crystal, theory, remark, result
β-Al0.5In0.5GaO3/β-Al1.5In0.5O3 on β-Al1.25In0.5Ga0.25O3(001), a dielectric-dependent hybrid + SOC, this method failed a lab check: barrier for holes, hole barrier from β-Al0.5In0.5GaO3 into β-Al1.5In0.5O3 0.490 eV
In0.4375Al0.5625P/GaAs on GaAs(001), HSE06 + SOC, -, hole barrier from In0.4375Al0.5625P into GaAs -0.803 eV; theoretical band gap of In0.4375Al0.5625P 2.18 eV; theoretical band gap of GaAs 1.30 eV